Compound & Symmetry & System & Functional & Remark & Result & expt. \\
\hline
ZnIn2SnO6 & R3 & - & a model fitted to full electron-phonon transport (PBEsol, on bands fitted to HSE06's, with spin-orbit coupling) & - & highest direction-averaged hole power factor (PF), modeled by a fit to full matrix elements 9.6 μW/(cm K²) & - \\
Y₂TeO₆ & P2₁2₁2₁ & conduction-band electrons & r2SCAN+SOC & - & S at carrier concentration 1e+18 cm⁻³ and T = 300 K -429 μV K⁻¹; S at carrier concentration 1e+19 cm⁻³ and T = 300 K -236 μV K⁻¹; S at carrier concentration 1e+20 cm⁻³ and T = 300 K -83 μV K⁻¹ & - \\
1T-platinum diselenide & - & - & r2SCAN+rVV10 & - & CIE 1976 lightness 74; a* 2; CIELAB b* -5; C* value in CIELAB color space 5 & - \\
Cd₂GeTe₄ & I4̄2m & - & hybrid DFT (HSE06) & doubtful & direction-averaged hole mass m_h (harmonic mean) 0.349 m₀ & - \\
Hg₂AsCl₂ & C2/m & - & r2SCAN+rVV10 shifted to the HSE06 gap & - & n_∞ 2.52; optical dielectric constant 6.34; RI at 589 nm 2.75; birefringence in the long-wavelength limit 0.183; birefringence at 589 nm 0.259; lowest photon energy with direct absorption coefficient α_dir ≥ 1 μm⁻¹ 2.68 eV & - \\
BiNi₂Te & P6̄m2 & - & r2SCAN+rVV10 & - & shear elastic modulus 44 GPa; Young's modulus E 116 GPa & - \\
antimony oxysulfide (Sb₂OS₂) & C2/m & - & r2SCAN+rVV10 & - & calculated density 4.90 g/cm^3 & density 4.68 g/cm³ (kermesite) \\
Tc₂CuBa₃O₉ & C2/m & - & hybrid DFT (HSE06) & - & calculated min. direct gap 0.93 eV & - \\
GaPdNiBa & R3m & - & DFT (r2SCAN) & - & average atomic basin volume of barium from Bader analysis 28.9 Å3; average atomic basin volume of nickel from Bader analysis 17.9 Å3; average atomic basin volume of palladium from Bader analysis 23.2 Å3; average atomic basin volume of gallium from Bader analysis 19.4 Å3 & - \\
Li₆PO₅I & F4̄3m & (001) biaxial strain, ε = +2% & G0W0+BSE & - & ground-state direct-exciton binding energy 0.744 eV; E_X (lowest bright state) 7.490 eV; index of refraction at 589 nm (excitons included) 1.756 & - \\
Re₄Si₇ & Cm & holes & HSE06+SOC & - & maximum power factor divided by relaxation time at 300 K 6.2 ×10¹⁰ W/(m K² s); maximum power factor divided by relaxation time at 600 K 15 ×10¹⁰ W/(m K² s); maximum power factor divided by relaxation time at 900 K 21 ×10¹⁰ W/(m K² s) & - \\
Zn₃CuSr₂Ge₄ & P4̄m2 & - & DFT (r2SCAN) & - & σ_abs/V for a small spherical nanoparticle in water at λ = 400–700 nm 15 μm²/μm³; σ_abs/V for a small spherical nanoparticle in water at λ = 700–1350 nm 6.3 μm²/μm³ & - \\
La₂Se₅ & Cmcm & - & r2SCAN+rVV10 & - & interband contribution to ε_2 at 3 eV 3.1; interband contribution to ε_2 at 5 eV 7.8 & - \\
Al₄Cu₂Ir & Cmmm & - & DFT (PBEsol) & - & bulk modulus K 147 GPa & - \\
Ba2RuFeO6 & Fm-3m & -1.5% uniaxial strain along [111] & DFT (PBEsol) & - & calculated band-gap energy 0.00 eV & - \\
Cs2KNaSe2 & Ibam & - & r2SCAN+rVV10 & - & electron m* (∥ a) 0.28 m₀; conduction-band effective mass along b 0.28 m₀; electron effective mass along c 0.29 m₀ & - \\
K₂VO₆P & P2₁/c & - & r2SCAN shifted to the HSE06 gap & - & lowest photon energy with direct absorption coefficient α_dir ≥ 1 μm⁻¹ 5.13 eV; calculated excess of the optical onset over the energy gap 0.02 eV; lowest photon energy with direct absorption coefficient α_dir ≥ 10 μm⁻¹ 5.19 eV; 589 nm absorption coefficient due to k-conserving transitions 0.00 per μm; theoretical maximum power conversion efficiency of a 0.5 μm thick solar cell from direct absorption 0.0 % & - \\
FeBaF₆ & I4/mmm & - & r2SCAN+U shifted to the HSE06 gap & - & refractive index at 589 nm (E ⊥ c) 2.17; n (E ∥ c, λ = 589 nm) 1.60 & - \\
Ga₂AgNi₂ & P4/mbm & - & DFT (r2SCAN) & - & gallium electric field gradient (V_zz) -6.18 ×10²¹ V/m²; EFG asymmetry parameter η at the Ga site 0.81; modulus of the gallium nuclear quadrupole coupling e²Qq/h 25.6 MHz; highest ν_NQR(Ga) 14.1 MHz & - \\
CsPdCl3 & Ibam & electrons & r2SCAN+SOC & - & S at carrier concentration 1e+18 cm⁻³ and T = 900 K -775 μV K⁻¹; S at carrier concentration 1e+19 cm⁻³ and T = 900 K -578 μV K⁻¹; S at carrier concentration 1e+20 cm⁻³ and T = 900 K -379 μV K⁻¹; S at carrier concentration 1e+21 cm⁻³ and T = 900 K -175 μV K⁻¹ & - \\
Bi₃Pd₅Ba₂ & Ibam & - & r2SCAN+rVV10 & - & plasma frequency 2.18 eV; Fermi velocity v_F (rms) 2.59 ×10⁵ m/s; ρλ 29.3 ×10⁻¹⁶ Ω m²; plasma frequency along the direction where it is lowest 1.72 eV; plasma frequency along the direction where it is highest 2.49 eV; electrical resistivity times electron mean free path (ρ·λ) for transport along the best axis 22.9 ×10⁻¹⁶ Ω m² & - \\
junction between KNbO₃ and LaAl₀.₂₅Sc₀.₇₅O₃ (substrate: KNbO₃(001)) & - & - & a dielectric-dependent hybrid+SOC & this method failed a lab check: barrier for electrons & E_c(LaAl₀.₂₅Sc₀.₇₅O₃) - E_c(KNbO₃) 3.287 eV & - \\
Al₃Rh₄Sc & P4/mmm & - & DFT (r2SCAN) & - & scandium electric field gradient (V_zz) 0.38 ×10²¹ V/m²; EFG asymmetry parameter η at the Sc site 0.00; modulus of the scandium nuclear quadrupole coupling e²Qq/h 2.01 MHz; highest ν_NQR(Sc) 0.430 MHz; rhodium electric field gradient (V_zz) -2.47 ×10²¹ V/m²; EFG asymmetry parameter η at the Rh site 0.90 & - \\
lithium pyrosilicate (Li₆Si₂O₇) & P4̄2₁m & - & DFT (r2SCAN) & - & pressure derivative of the band gap 44.8 meV/GPa; calculated slope of E_g versus the natural logarithm of volume -3.85 eV; calculated volume deformation potential of the minimum direct band gap -3.77 eV; modulus of hydrostatic compression 86.1 GPa & - \\
IrCr₂B₂ & Pnnm & - & DFT (r2SCAN) & - & Fermi-level density of states g(E_F) in the presence of SOC 0.41 per eV per atom; spin-orbit-corrected cohesive energy E_coh 5.50 eV/atom & - \\
Ga₂Pt₄Ni₃ & C2/m & - & DFT (r2SCAN) & metallic, and in good metals electrons carry most of the heat & bulk/shear modulus ratio 3.54; longitudinal sound velocity v_L 4.44 km/s; shear wave velocity 2.01 km/s; mean sound velocity v_m 2.27 km/s; characteristic Debye temperature Θ 284 K; minimal lattice thermal conductivity (k_min) 0.83 W/(m·K) & - \\
Mg3ZnO4 & Pmma & - & hybrid DFT (HSE06) & - & formation enthalpy -2.46 eV/atom & - \\
CoSO₄F & P1̄ & - & r2SCAN+U & - & average vibrational frequency of the cobalt atoms 247 cm⁻¹; average vibrational frequency of the sulfur atoms 664 cm⁻¹; average vibrational frequency of the oxygen atoms 514 cm⁻¹; average vibrational frequency of the fluorine atoms 298 cm⁻¹ & - \\
ZnMnLa₂N & P4/mmm & - & DFT (r2SCAN) & - & second-order elastic constant C11 154 GPa; second-order elastic constant C12 32.3 GPa; second-order elastic constant C13 38.0 GPa; second-order elastic constant C33 204 GPa; second-order elastic constant C44 48.5 GPa; second-order elastic constant C66 26.2 GPa & - \\
Hf₂Y₂N₃ & R3̄m & - & DFT (r2SCAN) & - & formation enthalpy -1.68 eV/atom & - \\
Pr2O2Te & I4/mmm & at 600 K & DFT (r2SCAN) & - & cubic-to-harmonic force ratio in percent at classical thermal displacements 22; percentage contribution of four-phonon processes to the scattering of heat-carrying phonons 22; Wigner coherence term as a percentage of total κ_L 4 & - \\
Zn₂AgSc & F4̄3m & - & LDA+SOC & - & density of states N(E) averaged over approximately E_F ± 0.2 eV 0.424 states/eV per atom; Fermi velocity averaged over the Fermi surface 5.792 10⁵ m/s & - \\